First-principles data

When K2SiAs2 in Ibam, No. 72 (evaluated at temperature T = 600 K) is calculated with r2SCAN+rVV10, the κ_L ∥ a (within one 100 nm grain) is 0.55 W/mK, the intragranular κ_lat along the b axis (grain size 100 nm) is 0.46 W/mK and the κ_L ∥ c (within one 100 nm grain) is 1.3 W/mK. When Ti2PtRuSi2 in Pmn21 is calculated with PBEsol, the lowest zone-centre optic mode frequency (negative when imaginary) is 94.68 cm^-1. When La2CuPdO6 in P21/c, No. 14 is calculated with r2SCAN+U, the average volume per atom is 12.4 Å^3/atom. We ran r²SCAN on CaNiPuS3 in Cmcm and found that its Drude plasma energy ħΩ_p is 0.84 eV, its √⟨v_F²⟩ is 0.90 ×10⁵ m/s, its resistivity–mean free path product (ρλ) is 71.4 ×10⁻¹⁶ Ω m², its plasma frequency along the direction where it is lowest is 0.35 eV, its maximum plasma energy ħω_p is 1.14 eV and its ρ × λ (best axis) is 37.6 ×10⁻¹⁶ Ω m².